Computed values

(211) C15 ScAl2 surface in Fd-3m, #227 by r²SCAN+rVV10 -> surface energy 1.65 J/m^2
(110) ScAu2 surface in I4/mmm, #139 by r²SCAN+rVV10 -> surface energy 1.46 J/m^2